Crystal & Symmetry & System & Functional & Remark & Result & experimental value \\
\hline
CuSiF$_{6}$·4H$_{2}$O & P2$_{1}$/c & - & r²SCAN+rVV10 & - & total magnetic moment per atom 0.05 μB/atom & - \\
AgMg$_{3}$(CO$_{3}$)$_{4}$ & C2 & - & r²SCAN & - & Bader volume averaged over Ag sites 15.9 Å³; Bader volume averaged over Mg sites 4.7 Å³; Bader volume averaged over C sites 2.8 Å³; Bader volume averaged over O sites 13.4 Å³ & - \\
SrRhCu2 & Pmmn & - & r²SCAN & - & principal EFG component V$_{zz}$ at the Sr site -7.00 ×10²¹ V/m²; η of the EFG at Sr 0.35; magnitude of the Sr quadrupole coupling constant 51.6 MHz; highest nuclear quadrupole resonance frequency of strontium 8.51 MHz; principal EFG component V$_{zz}$ at the Rh site 2.05 ×10²¹ V/m²; η of the EFG at Rh 0.64 & - \\
RhCo3Ni2Pt6 & I4/mmm & - & MACE-MPA-0 (machine-learned potential) & without LO-TO splitting & highest-frequency Γ mode without LO–TO splitting 222 cm-1 & - \\
Mg4NiRhPd2Sb4 & I222 & on the lattice of Mg4NiRhCo2Sb4 & PBEsol & - & theoretical E$_{gap}$ 0.00 eV & - \\
Ba$_{2}$BiAlO$_{6}$ & Fm$\bar{3}$m & - & r²SCAN & - & principal EFG component V$_{zz}$ at the Ba site 0.00 ×10²¹ V/m²; principal EFG component V$_{zz}$ at the Bi site 0.00 ×10²¹ V/m²; principal EFG component V$_{zz}$ at the Al site 0.00 ×10²¹ V/m²; principal EFG component V$_{zz}$ at the O site 11.9 ×10²¹ V/m²; η of the EFG at O 0.00; magnitude of the O quadrupole coupling constant 7.39 MHz & - \\
C$_{16}$H$_{14}$N$_{2}$O$_{4}$ & P$\bar{1}$ & - & r²SCAN+rVV10 & - & stiffness matrix element C$_{45}$ -10.2 GPa; stiffness matrix element C$_{46}$ 20.2 GPa; stiffness matrix element C$_{56}$ -17.8 GPa & - \\
MgTe2F10 & Ibam & - & r²SCAN+rVV10 & - & Bader volume averaged over Mg sites 5.2 Å³; Bader volume averaged over Te sites 15.3 Å³; Bader volume averaged over F sites 14.0 Å³ & - \\
CdZn$_{6}$O$_{7}$ & R3m & - & PET-OMAD-S (machine-learned potential) & - & lowest zone-centre optic mode frequency (negative when imaginary) 32.22 cm-1; orientation-averaged phonon thermal conductivity at 300 K 13.50 W/mK; phonon thermal conductivity perpendicular to the c-axis at 300 K 16.38 W/mK; lattice thermal conductivity in the c direction at 300 K 7.727 W/mK; isotopically pure lattice thermal conductivity κ$_{pure}$ at 300 K, averaged over x, y and z 14.39 W/mK & - \\
Ce$_{2}$O$_{2}$IBr & P4mm & - & r²SCAN+U & - & N$_{V}$ (300 K) 4.6e+20 cm^-3; energy separation to the next valence band of the same spin 0.16 eV; separation of the valence-band edges of the two spin channels 1.91 eV & - \\
Sc2MgZr5 & Amm2 & - & r²SCAN & - & plasma frequency ω$_{p}$ 2.14 eV; v$_{F}$,rms 1.81 ×10⁵ m/s; bulk resistivity × electron mean free path 21.4 ×10⁻¹⁶ Ω m²; minimum plasma energy ħω_p 1.97 eV; maximum Drude plasma frequency 2.39 eV; ρ × λ (best axis) 17.1 ×10⁻¹⁶ Ω m² & - \\
cubic Ge(100)/tetragonal HgCdTe$_{2}$(001) [zincblende (100)] interface & - & - & r²SCAN+rVV10 with HSE06 band edges & - & band offset VBM(Ge) − VBM(HgCdTe$_{2}$) 0.70 eV; band offset CBM(Ge) − CBM(HgCdTe$_{2}$) 0.94 eV & - \\
Cs$_{3}$ZnH$_{5}$ & I4/mcm & zinc vacancy defect (Vac$_{\mathrm{Zn}}$) & r²SCAN with HSE06 band edges & further charges may be stable & E$_{ZPL}$ (electron capture, initial charge +2) 2.00 eV; lattice reorganization energy λ (e⁻ capture, initial q = +2) 0.93 eV; vertical emission energy for radiative electron capture by the +2 state 1.07 eV; emission linewidth at 300 K for electron capture by the +2 charge state 0.58 eV & - \\
MgTiRhAl & F$\bar{4}$3m & - & PET-OMAD-S (machine-learned potential) & - & heat of formation -0.53 eV/atom & - \\
Ti$_{2}$As & P6$_{3}$/mmc & - & r²SCAN+rVV10 & - & density 5.33 g/cm³; cohesive energy 4.73 eV/atom; total density of states (TDOS) at E$_{F}$ 0.703 per eV per atom & - \\
CaMg$_{2}$AsP & P3m1 & - & r²SCAN & - & highest linear electro-optical (Pockels) coefficient 0.74 pm/V; max. electro-optic FOM (n³r) 15.2 pm/V; largest n³r divided by the dielectric constant along the field 0.99 pm/V & - \\
Ca$_{3}$SnSi$_{2}$O$_{9}$ & P2$_{1}$/c & - & r²SCAN & - & ε$_{s}$ 9.5 & static permittivity 8.4 (cuspidine, ceramic, microwave frequency) \\
amorphous Co52Fe36B12 & - & - & r²SCAN & a learned potential made the glass & harmonic c$_{V}$ at 100 K 0.234 J/(g K); harmonic c$_{V}$ at 150 K 0.325 J/(g K); harmonic c$_{V}$ at 200 K 0.376 J/(g K); harmonic c$_{V}$ at 250 K 0.406 J/(g K); harmonic c$_{V}$ at 300 K 0.425 J/(g K); harmonic c$_{V}$ at 400 K 0.447 J/(g K) & - \\
Li2UTe3 & C2/m & - & r²SCAN+rVV10 & - & ρλ along the worst axis 845 ×10⁻¹⁶ Ω m²; spin polarization of the current 100 % & - \\
HgMoAsPSe2 & P3m1 & no spin & r²SCAN+rVV10 & - & density 6.88 g/cm³ & - \\
Ba4SbOTe & Cmcm & - & r²SCAN+rVV10 & - & unscreened intraband plasma energy 2.05 eV; minimum Drude plasma frequency over polarization directions 1.49 eV; lowest plasmon energy 1.24 eV; width of the transparent window on the high-energy side of the plasmon 0.00 eV; opaque-surface solar absorptance α$_{sol}$ 74 %; visible transmittance T$_{vis}$ at a film thickness of 10 nm 63 % & - \\
Y$_{6}$Ni$_{2}$Ge & Immm & - & r²SCAN & - & μ_0M_s 0.007 T; DOS spin polarization at E$_{F}$ 0.0 % & - \\
BaCa2LaNi & P4/mmm & - & r²SCAN & - & principal EFG component V$_{zz}$ at the Ni site 11.0 ×10²¹ V/m²; η of the EFG at Ni 0.00; magnitude of the Ni quadrupole coupling constant 43.1 MHz; highest nuclear quadrupole resonance frequency of nickel 21.6 MHz & - \\
monoclinic SnFeNa2O4 & P2/m & - & HSE06 & - & theoretical min. direct gap 1.78 eV; bandgap calculated with spin–orbit coupling (SOC) 1.71 eV & - \\
Ni(O$_{2}$)$_{2}$F$_{2}$ & Pca2$_{1}$ & - & r²SCAN+rVV10 and HSE06 & - & highest polar LO phonon frequency 1532 cm-1 & - \\
InAlB$_{2}$N$_{4}$ & I$\bar{4}$2m & - & HSE06 & - & theoretical minimum vertical band gap 4.138 eV & - \\
Ca$_{3}$Zn$_{3}$Te$_{2}$O$_{12}$ & Ia$\bar{3}$d & nitrogen dopant on an oxygen site (N$_{\mathrm{O}}$), optimal growth conditions for forming the defect & r²SCAN with HSE06 band edges & - & formation energy E$_{f}$ of the defect with charge +1 for a Fermi level at the top of the valence band 2.39 eV; formation energy E$_{f}$ of the defect with charge 0 for a Fermi level at the top of the valence band 3.74 eV; formation energy E$_{f}$ of the defect with charge -1 for a Fermi level at the top of the valence band 6.38 eV & - \\
TaNb & Cmmm & - & MS-B86bl & - & electronic density of states near the Fermi level (within about 0.2 eV) 1.405 states/eV per atom; mean magnitude of the group velocity on the Fermi surface 5.425 10⁵ m/s & - \\
SrFe3O(PO4)3 & P21/m & - & r²SCAN+U & - & theoretical min. direct gap 2.40 eV & - \\
Ni$_{2}$ZrSi & Cmcm & - & r²SCAN & - & partial DOS of Ni 3d states at E$_{F}$ per eV and Ni atom 0.58; partial DOS of Zr 4d states at E$_{F}$ per eV and Zr atom 0.70; partial DOS of Si 3p states at E$_{F}$ per eV and Si atom 0.38 & - \\
amorphous P15Si5Te50S30 & - & - & r²SCAN+rVV10 & a learned potential made the glass; the alloy has partly unmixed & harmonic c$_{V}$ at 100 K 0.204 J/(g K); harmonic c$_{V}$ at 150 K 0.241 J/(g K); harmonic c$_{V}$ at 200 K 0.263 J/(g K); harmonic c$_{V}$ at 250 K 0.277 J/(g K); harmonic c$_{V}$ at 300 K 0.286 J/(g K); harmonic c$_{V}$ at 400 K 0.297 J/(g K) & - \\
BiCrO3 & P21/c & - & r²SCAN+U shifted to the HSE06 gap & - & n at 589 nm along the indicatrix axis 36° from the crystallographic c axis 2.51; refractive index along the b axis at 589 nm 2.55; refractive index for 589 nm light polarised at an angle of 50° to the a-axis 2.59 & - \\